DFT results

At the r²SCAN level, Ba$_{2}$Cu$_{2}$SeSF$_{2}$ (P4mm) shows a high-frequency relative permittivity of 5.25, an ionic dielectric constant of 7.95, an index of refraction (n) of 2.29, a birefringence Δn of 0.365, a reflectance R (hν < E$_{g}$) of 0.154 and an electronic polarizability of 22.1 Å³ per formula unit.
At the r2SCAN with HSE06 band edges level, the $\mathrm{Li_{Ca}}$ defect in CaMg$_{2}$As$_{2}$ (P$\bar{3}$m1) (in the growth that favours it most) shows a defect formation energy of the 0 charge state for E$_{F}$ at the valence band edge of 1.12 eV and a defect formation energy of the -1 charge state for E$_{F}$ at the valence band edge of 1.15 eV.